First-principles data

Crystal; Symmetry; Case; Method; Result
AcTeBr; P2₁/c, monoclinic; -; HSE06; calculated direct band gap 2.93 eV
AgBiOSe; P4/nmm, tetragonal; -; HSE06; calculated direct band gap 1.44 eV
ZrSe2S; Pnma; compare: elements; PBEsol; "V0 (PBEsol) 22.12 Å^3/atom; PBEsol formation energy -1.180 eV/atom"
RbYHgS₃; P2₁/m, monoclinic; -; r2SCAN, of the electrons alone, at long wavelengths; "birefringence 0.363; n 2.138"